DFT results

[DFT (r2SCAN)] rhombohedral Sc4SeS2 (R-3m): λ at the reflectance dip = 420 nm, reflectivity at the dip wavelength = 24 %
[DFT-PBEsol] Li2InGaTe4 (I-4), at 8 GPa: atomic volume = 25.5 Å^3/atom
[r2SCAN+rVV10 with HSE06 band edges] orthorhombic RbAgSe4 (P212121), Rb vacancy, growth conditions most conducive to defect formation (remark: further charges may be stable): formation energy with the Fermi level at midgap = 0.61 eV
[DFT-PBEsol] orthorhombic KNaTa2O6 (Amm2), P = 7.5 GPa: one-third of the trace of the high-frequency dielectric tensor = 5.338, directionally averaged long-wavelength refractive index = 2.311
[DFT (r2SCAN)] hexagonal Gd3WO6(BO3) (P63): one-dimensional rms displacement of Gd atoms at 298 K = 0.068 Å, one-dimensional rms displacement of W atoms at 298 K = 0.058 Å, one-dimensional rms displacement of B atoms at 298 K = 0.072 Å, one-dimensional rms displacement of O atoms at 298 K = 0.085 Å
[DFT (r2SCAN)] rhombohedral Ca3Au2Ga7 (R-3m): average Bader charge of Ca = 1.34 e, average Bader charge of Au = -0.95 e, average Bader charge of Ga = -0.30 e
[DFT (r2SCAN)] Ba5Ca4 (I4/mmm): NN Ca–Ca separation = 3.92 Å, nearest-neighbour Ba–Ca distance = 4.10 Å
[r2SCAN+rVV10] rhombohedral SrAg8Te6 (R-3): 4d-projected local density of states at the Fermi level per eV per silver atom = 0.18, 4d-projected local density of states at the Fermi level per eV per strontium atom = 0.26, 5s-projected local density of states at the Fermi level per eV per tellurium atom = 0.011, 5p-projected local density of states at the Fermi level per eV per tellurium atom = 1.12
[r2SCAN+rVV10] tetragonal CdZnTe2 (P-4m2): B/G = 2.61, longitudinal speed of sound = 3.52 km s⁻¹, transverse elastic wave velocity vt = 1.77 km s⁻¹, average speed of sound = 1.99 km s⁻¹, characteristic Debye temperature Θ = 188 K, minimum lattice contribution to the thermal conductivity = 0.40 W/m-K
[r2SCAN with HSE06 band edges] monoclinic Zn4V2O9 (P21), H interstitial defect, growth conditions most conducive to defect formation: formation energy E_f of the defect with charge +1 for a Fermi level at the top of the valence band = -1.96 eV, formation energy E_f of the defect with charge 0 for a Fermi level at the top of the valence band = 1.05 eV, formation energy E_f of the defect with charge -1 for a Fermi level at the top of the valence band = 5.46 eV
[DFT (r2SCAN)] trigonal NaTlIrF6 (P-31c): principal component of the electric field gradient at the fluorine site = 16.0 ×10²¹ V/m²
[r2SCAN+U and HSE06] rhombohedral Ga2AlCrO6 (R3): highest longitudinal piezoelectric constant e = 0.62 C/m2, maximum longitudinal piezoelectric strain constant = 2.6 pC/N, maximum piezoelectric strain constant in shear = 5.0 pC/N, abs(dh) = 0.6 pC/N, effective g33 along the optimum direction = 25.4 mV m/N, highest electromechanical coupling constant K² (thickness mode) = 0.9 %
[DFT (r2SCAN)] cadmium thiochromite thiospinel: asymmetry parameter of the electric field gradient at S = 0.00, modulus of the sulfur nuclear quadrupole coupling e²Qq/h = 3.60 MHz, max. NQR freq. (S) = 1.80 MHz
[DFT (r2SCAN)] hexagonal barium bromide phosphate (P63/m): nearest-neighbour P–O distance = 1.54 Å, nearest-neighbour Ba–O distance = 2.58 Å, nearest-neighbour Ba–Br distance = 3.32 Å
[r2SCAN+rVV10] monoclinic La6As2PS3 (C2/m): density of states at the Fermi level = 0.36 per eV per atom
[DFT (r2SCAN)] monoclinic Sr2PtSbO6(100) surface (C2/m), outermost layer Sr, subsurface O (remark: The ionisation energy lies outside the usual range, so it may be wrong): shift of the outer Sr atoms toward the vacuum, relative to the slab midplane = -0.42 Å